| Crystal | Symmetry | Case | Method | Remark | Result |
|---|---|---|---|---|---|
| YPtSi2 | Cmcm, No. 63 | - | r²SCAN | - | elastic stiffness constant C44 63.6 GPa; elastic stiffness constant C55 58.4 GPa; elastic stiffness constant C66 66.9 GPa |
| Am2GeMoO8 | I-4 | - | r²SCAN | - | Am-projected spin moment magnitude from a calculation with spin-orbit coupling 5.28 μ_B; net spin moment with SOC 11.68 μB per formula unit |
| VNi4Pd3 | I4/mmm, No. 139 | - | r²SCAN | - | V local moment -0.67 μ_B; Ni local moment 0.24 μ_B |
| ordered FeTe1.5S0.5 | Pm, No. 6 | - | r²SCAN | - | modulus of rigidity (G) 25.1 GPa; modulus of elasticity 62.7 GPa; transverse contraction ratio 0.25; crystallographic density D_x 6.23 g/cm3; bulk modulus B 37.7 GPa; universal anisotropy index (5G_V/G_R + K_V/K_R − 6) 1.0 |
| Sc4PtCu2Ga | R-3m | - | r²SCAN | - | elastic stiffness constant C11 174 GPa; elastic stiffness constant C12 78.5 GPa; elastic stiffness constant C13 62.8 GPa; elastic stiffness constant C33 193 GPa; elastic stiffness constant C44 44.9 GPa; elastic stiffness constant C14 -16.3 GPa |
| CaAl4O7 | C2/c | - | r²SCAN | - | dimensionless Fröhlich hole–LO-phonon coupling strength 6.8; Frohlich parameter (electron) 2.5 |
| Al5O3N3 | Pmm2, No. 25 | - | r²SCAN | - | vib. free energy (50 K) 96 meV per atom; vib. free energy (100 K) 95 meV per atom; vib. free energy (200 K) 91 meV per atom; vib. free energy (298 K) 83 meV per atom; vib. free energy (600 K) 26 meV per atom; vib. free energy (1000 K) -102 meV per atom |
| ordered Mg0.5Hg0.5Te | P-4m2, No. 115 | mobile holes (h⁺) | r2SCAN+SOC | The undoped crystal's own electrons and holes change the coefficient by 10 μV/K or more up to 10¹⁸ per cm³ at 900 K, and the second set's often at heavier doping and lower temperature too. Those values hang on the gap, and on giving electrons and holes the same relaxation time. r2SCAN usually makes a gap too narrow. HSE06 gives these bands a gap of 1.13 eV | S (300 K, doping 1e+18 cm⁻³) 470 uV/K; S (300 K, doping 1e+19 cm⁻³) 283 uV/K; S (300 K, doping 1e+20 cm⁻³) 126 uV/K; S (300 K, doping 1e+21 cm⁻³) 37 uV/K |
| F-43m GaP(110) on P63mc AlN(11-20) | - | - | r2SCAN+rVV10 | - | work of separation W_sep 1.21 J m⁻²; shortest interfacial contact distance 1.82 Å; interface dipole 0.99 eV |
| NdAgSn | P63mc, No. 186 | - | r²SCAN | - | Nd 5d electron count per atom (filled states) 2.2; Nd 5d-band center vs. E_F (occupied states) -2.39 eV; Ag 4d electron count per atom (filled states) 9.7; Ag 4d-band center vs. E_F (occupied states) -5.33 eV; Sn 5s electron count per atom (filled states) 1.4; Sn 5s-band center vs. E_F (occupied states) -7.75 eV |
| Sr2VO4Br | Pbcm, No. 57 | F substituting for O (F_O) | the study of a defect in HSE06 (on r2SCAN's structures) | - | HSE06 dopant donor ionization energy E_C − E_D 2.19 eV; deepest defect level from the nearest band edge (HSE06) 2.19 eV |
| MgB3N3Se(0001) | P-3, No. 147 | - | r²SCAN | - | surface energy 0.06 J m⁻² |